Calculated properties

## AgSbTe₂ (space group P3m1)
hybrid DFT (HSE06) results
total spin moment: 0.00 μB per formula unit

## Sr₄HgSi (space group I4mm)
DFT (r2SCAN) results
remark: the magnetic order is undecided
magnetic moment per formula unit: 0.8 μB

## L21 Co₂TiSi
hybrid DFT (HSE06) results
net moment per formula unit: 2.0 μB

## KNaPtCuSn2 (space group P21/c)
DFT (r2SCAN) results
net moment per formula unit: 0.00 μB

## Mg2PdAg (space group Fm-3m)
DFT (r2SCAN) results
total spin moment per formula unit: 0.00 μB

## Mg₃Zn₅B (space group P6̄2m)
DFT (PBEsol) results
total magnetic moment: 0.00 μB per formula unit

## AuAgCo₆In₄ (space group P3m1)
DFT (PBEsol) results
remark: another spin order may be lower
total magnetic moment: 7.25 μB/formula unit

## Cr₃W(PO₄)₆ (space group P1)
r²SCAN+U results
total magnetic moment: 6.00 μB/formula unit